{"compound": "KIrF6 (potassium iridium fluoride)", "space_group": "R-3m, No. 166", "method": "SevenNet-0 (machine-learned potential)", "volume of the unit cell (hexagonal axes) [Å³]": 386.8, "number of atoms in the cell": 24, "volume per atom [Å³]": 16.12}
{"compound": "Na2InGaSe4 (sodium indium gallium selenide)", "space_group": "I-42m, No. 121", "method": "TPSSh", "volume of the unit cell (16 atoms) [Å³]": 465.7}
{"compound": "B3PSb2", "space_group": "P3m1, No. 156", "method": "r2SCAN meta-GGA", "volume of the unit cell (12 atoms) [Å³]": 191.0}
{"compound": "C6H6N2O4Se", "space_group": "Cc, No. 9", "method": "SevenNet-0+D3(BJ) (machine-learned potential)", "volume of the unit cell (Z = 4) [Å³]": 817.9}